DFT results

Rb2TeCl6 (111) covered by SrO (100), lattice match 2; r2SCAN+rVV10 with HSE06 band edges; valence band discontinuity ΔEv (positive if higher in SrO) 1.51 eV; conduction band discontinuity ΔEc (positive if higher in SrO) 3.21 eV
amorphous Sn62Al38 oxide; r2SCAN+rVV10 (remark: a learned potential made the glass); minimum thermal conductivity κ_min at 300 K from the Cahill model 1.1 W/m-K; Cahill–Pohl κ_min(T → ∞) 1.3 W/m-K; longitudinal sound velocity vl 5.90 km/s; transverse sound velocity vt 3.20 km/s
La3CaSi8 in P-4m2, tetragonal; r2SCAN meta-GGA; L* (CIELAB colour) 78; a* 2; yellowness (b*) 6; CIE 1976 a,b chroma 6
TaSeS in P3m1, trigonal; r2SCAN+rVV10; interlayer sliding barrier 2.35 meV/Å²; energy barrier for interlayer sliding at the more resistant gap if two exist 2.35 meV/Å²